Calculated properties

TiAs2O7 (titanium pyroarsenate) (C2/c) by r2SCAN+rVV10 → conventional cell volume (Z = 4) 498.0 Å³
Ba4SrAu (P21/m) by PBEsol → conventional cell volume (12 atoms) 595.9 Å³
GdBr2Cl (C2/m) by r2SCAN+rVV10 → conventional cell volume 548.0 Å³, number of atoms in the cell 16
NiCr2SnO6 (R3) by r2SCAN → conventional cell volume (hexagonal axes) 310.2 Å³, number of formula units Z 3
C8H21NO4S (P-1) by r2SCAN+rVV10 → conventional cell volume (Z = 2) 554.4 Å³
VHf2MoC4 (Pmmm) by MACE-MPA-0 (machine-learned potential) → conventional cell volume 89.32 Å³, number of atoms in the cell 8
Al2VO4 (Pmma) by r2SCAN+U → conventional cell volume 137.8 Å³, number of formula units Z 2, volume per atom 9.840 Å³
orthorhombic tridymite (silicon(IV) oxide) (C2221) by MACE-MPA-0 (machine-learned potential) → conventional cell volume (24 atoms) 379.0 Å³
rubidium silver chloride (Rb3AgCl4) (Pm-3m) by LDA → conventional cell volume 231.5 Å³, number of atoms in the cell 8
MgMo5Zn4Al10 (I4/m) by r2SCAN → conventional cell volume (40 atoms) 592.8 Å³
SiZrO4 (I-4m2) by PET-OMat-S (machine-learned potential) → conventional cell volume (Z = 2) 140.3 Å³
lead tin selenide (Pb3SnSe4) (P4/mmm) by PET-OMat-S (machine-learned potential) → conventional cell volume 236.0 Å³, number of formula units Z 1